DFT results

| Compound | Space group | Theory | Result |
|---|---|---|---|
| Ni$_{3}$P$_{10}$Si$_{7}$ | Pmm2, No. 25 | DFT (r2SCAN) | unit cell volume (20 atoms) 345.4 Å³ |
| C$_{2}$IrZr$_{4}$ | Cmcm, No. 63 | DFT (r2SCAN) | cell volume 456.7 Å³; number of formula units Z 4; volume per atom 16.31 Å³ |
| InGa4AlN6 | P3 | PET-OMAD-S (machine-learned potential) | volume of the conventional unit cell (Z = 1) 141.9 Å³; volume per atom 11.83 Å³ |
| Si$_{4}$Y$_{5}$ | P4$_{1}$2$_{1}$2, No. 92 | DFT (r2SCAN) | unit cell volume 841.0 Å³; number of atoms in the cell 36 |